We ran r2SCAN meta-GGA on Y8SiSe3S4 (space group R-3m) and found that its ΔE_hull is 11 meV per atom, its atomization energy per atom is 5.61 eV per atom, its density of states at the Fermi level is 0.38 per eV per atom, its bare linear specific-heat coefficient γb is 14.6 mJ/(mol K²) and its mass density is 5.05 g/cm3.

We ran r2SCAN meta-GGA on Sr2MnPd4As3 (space group P-4m2) and found that its ΔE_hull is 84 meV per atom, its atomization energy per atom is 3.97 eV per atom, its density of states at the Fermi level is 0.46 per eV per atom, its bare linear specific-heat coefficient γb is 10.9 mJ/(mol K²) and its mass density is 7.37 g/cm3.

When Hf4Co7Ge6 (space group Im-3m) is calculated with r2SCAN meta-GGA, the vibrational entropy at 50 K is 39 J/(mol K), the vibrational entropy at 100 K is 151 J/(mol K), the vibrational entropy at 200 K is 364 J/(mol K), the vibrational entropy at 298 K is 515 J/(mol K), the vibrational entropy at 600 K is 801 J/(mol K) and the vibrational entropy at 1000 K is 1015 J/(mol K).

When CoTi2S4 (010) (space group C2/m) (6.6 Å slab) is calculated with PBEsol+DMFT, the γ is 11.711 mJ/(mol K²).